Calculated properties

- Cu₂HgSiTe₂S₂ (C2): r2SCAN meta-GGA largest shear thickness coupling k2 1.7 %, largest clamped film e31f 0.37 C/m², largest harvesting figure 1.0 GPa
- Ir₃Pd (I4/mmm): r2SCAN meta-GGA nearest neighbours (Ir–Ir) 2.72 Å, nearest neighbours (Ir–Pd) 2.72 Å
- MgBeGe₂P₄ (I4̄), under biaxial strain of +2% in the (110) plane: r2SCAN meta-GGA energy relative to the unstrained cell 8.186 meV/atom, mean in-plane stress, positive in tension 3.256 GPa
- Cu₃AgGa₂Al₂Te₈ (C2), under biaxial strain of +1.6% in the (001) plane: PBEsol0 calculated smallest direct gap 1.464 eV
- BaCa2Ir (Cmcm): r2SCAN+rVV10 field gradient Vzz (Ba) -3.44 ×10²¹ V/m², quadrupole coupling size (Ba) 19.6 MHz, highest NQR line (Ba) 9.83 MHz, field gradient Vzz (Ca) 1.90 ×10²¹ V/m², field gradient's asymmetry (Ca) 0.16
- La2Pt6CuB (R-3m): r2SCAN meta-GGA nearest neighbours (Pt–B) 2.11 Å, nearest neighbours (Pt–Cu) 2.58 Å, nearest neighbours (La–Pt) 3.04 Å
- CaLaMnCrO₆ (Pc): r2SCAN+U and HSE06 static permittivity 22.5
- Mg₂Rh₁₂P₇ (P6̄): r2SCAN meta-GGA mean interband ε2 from 800 to 2500 nm 33